DFT results

When Cu2CrS4 (space group P-42m) is calculated with r2SCAN+rVV10, the heat capacity per unit mass at constant volume and 298 K is 0.493 J g⁻¹ K⁻¹.
When Ca3Pm2UN6 (space group C2/m) is calculated with r2SCAN shifted to the HSE06 gap, the refractive index along c* at a wavelength of 589 nm is 2.68, the refractive index along the a axis at 589 nm is 2.85 and the real part of the refractive index for E ∥ b at 589 nm is 2.86.
When GaVO4 (space group C2/m) is calculated with r2SCAN, the gallium phonon band centre is 231 cm-1, the vanadium phonon band centre is 378 cm-1 and the oxygen phonon band centre is 455 cm-1.
We ran r2SCAN on VRh on diamond(111) and found that its interfacial energy σ is 3.28 J m⁻².
We ran PBEsol on the (11-20) surface of YMn2Si (space group R3m) (9.6 Å film) (remark: doubtful) and found that its total magnetic moment per atom is 0.36 μB/atom.
We ran r2SCAN on Mg2Au6Al (space group P42/mnm) and found that its Au 5d PDOS at E_F (states/eV/Au atom) is 0.051 and its Al 3p PDOS at E_F (states/eV/Al atom) is 0.32.
We ran r2SCAN on the (10-11) surface of La3SnO6 (space group R-3) (ending in half a plane of Sn over O, from the bulk band edges) and found that its surface ionization energy is 3.88 eV.
When SrCu7F12 (space group Im-3) is calculated with r2SCAN, the F atomic magnetic moment μ(F) is 0.04 Bohr magnetons.
When Zr(SeO3)2 (space group P-3m1) is calculated with r2SCAN with spin–orbit coupling, the valence-band spin splitting is 0.00 meV, the valence-band linear Rashba/Dresselhaus spin-splitting coefficient is 0.00 eV Å, the magnitude of the conduction-band spin splitting is 0.00 meV and the spin-splitting coefficient α_CB is 0.00 eV Å.
We ran r2SCAN on Sc5SnS4 (space group I4/m) and found that its imaginary part of the interband dielectric function at 0.5 eV is 37, its imaginary part of the interband dielectric function at 0.75 eV is 15, its imaginary part of the interband dielectric function at 1 eV is 6.6, its imaginary part of the interband dielectric function at 1.25 eV is 4.7, its imaginary part of the interband dielectric function at 1.5 eV is 5.0 and its imaginary part of the interband dielectric function at 2 eV is 9.8.
When La2NpZrN4 (space group P2/m) is calculated with r2SCAN, the modulus of the Np atomic spin moment with SO coupling is 2.46 Bohr magnetons.
When RuBrCl6 (space group C2/c) is calculated with r2SCAN+rVV10 shifted to the HSE06 gap, the theoretical offset of the absorption onset above the band gap is 0.00 eV, the direct absorption onset at α = 10 μm⁻¹ is 1.72 eV, the direct absorption coefficient at 589 nm is 25 per μm and the theoretical maximum power conversion efficiency of a 0.5 μm thick solar cell from direct absorption is 31.8 %.
We ran r2SCAN on a neutral Ru vacancy (V_Ru) in perovskite YRuO3 (at the Ru-rich extreme) and found that its defect formation energy is 0.19 eV.
We ran r2SCAN+rVV10 on D0a NbPt3 and found that its heat of formation is -0.73 eV per atom.
We ran r2SCAN on Ba2ZnO3 (space group C2/c) and found that its B_0 is 83 GPa.
When CsRbTe3 (space group Cmc21) is calculated with HSE06, the theoretical energy gap is 1.30 eV.
When glassy Si0.828C0.172:H (7 at.% H, ρ = 2.175 g/cm³) is calculated with r2SCAN+rVV10 (remark: a learned potential made the glass), the elastic modulus (E) is 113.899 GPa, the average nearest-neighbor bond length is 2.231 Å, the energy of formation is 0.280 eV per atom and the scalar pressure is -4.693 GPa.
When Sc2Zr8O19 (space group P-4m2) is calculated with r2SCAN, the elastic constant C11 is 366 GPa, the elastic constant C12 is 226 GPa, the elastic constant C13 is 87.3 GPa, the elastic constant C33 is 348 GPa, the elastic constant C44 is 43.2 GPa and the elastic constant C66 is 182 GPa.
We ran r2SCAN on Ag6Al (space group C2/m) and found that its imaginary part of the interband dielectric function at 3 eV is 4.9 and its imaginary part of the interband dielectric function at 5 eV is 3.7.
We ran LDA on ordered CuIn0.5Al0.5Se1.5S0.5 (space group P1) and found that its V/N is 21.3 Å³/atom.
We ran r2SCAN on MgRhGe (space group Pnma) and found that its mean atoms-in-molecules (AIM) charge on Mg is 1.62 e, its mean atoms-in-molecules (AIM) charge on Rh is -1.18 e and its mean atoms-in-molecules (AIM) charge on Ge is -0.44 e.
We ran r2SCAN+rVV10 on the (110) face of vacancy-ordered double perovskite Cs2PtCl6 (terminated by 2 Cl, with Cs2PtCl2 beneath, from the bulk band edges) and found that its surface ionization energy is 7.32 eV.
We ran r2SCAN on CaLaAgCu (space group F-43m) and found that its a is 7.351 Å, its density is 5.858 g cm⁻³ and its average nearest-neighbour interatomic distance is 3.183 Å.
When N vacancy in Si2ON2 (space group Cmc21) is calculated with DD-RSH-CAM (remark: further charges may be stable), the E(+/0) - E_VBM is 4.05 eV, the donor ionization energy (+/0) is 4.09 eV, the acceptor ionization energy (0/-) is 4.79 eV, the E_CBM - E(0/-) is 3.34 eV, the E(-/2-) - E_VBM is 7.30 eV and the E_CBM - E(-/2-) is 0.84 eV.